First-principles data

## cubic HfNiGe (hafnium nickel germanide) [F-43m], (001)-plane biaxial strain: -1.2%
LDA (VWN) results
mh* (harmonic average over directions): 0.535 mₑ

## NaCa3OsO6 [R-3c]
DFT (r2SCAN) results
volume: 13 Å³/atom

## tetragonal Tl₂CdSnSe₄ (thallium cadmium tin selenide) [I-42m]
r²SCAN+rVV10 results
static dielectric constant: 24

## β-cristobalite SiO2 [I-42d], -1.5% biaxial strain in the (001) plane
DFT (r2SCAN) results
out-of-plane strain normal to (001): 0.525 %

## monoclinic In(OH)₂F [Cc]
DFT (r2SCAN) results
formation energy: -1.7 eV per atom

## trigonal CaZn₂N₂ (calcium zinc nitride) [P-3m1]
DFT (PBEsol) results
remark: without LO-TO splitting
maximum zone-center phonon frequency (no LO-TO splitting): 452 1/cm

## rhombohedral ordered Mg₀.₅Zn₀.₅Te₀.₅Se₀.₅ [R3m]
hybrid DFT (HSE06) results
theoretical smallest direct gap: 2.54 eV

## TiTaVC3 [I4mm]
PET-OMat-S (machine-learned potential) results
remark: without LO-TO splitting
maximum zone-center phonon frequency (no LO-TO splitting): 701 1/cm